Computed values

According to DFT-PBEsol, AlGaP₂ (#8) has a volume of the unit cell of 324.7 Å³, a number of formula units Z of 4 and a volume per atom of 20.30 Å³.
According to DFT-HSE06, SnNiRhHf (#216) has a volume of the conventional unit cell of 256.7 Å³ and a number of atoms in the cell of 16.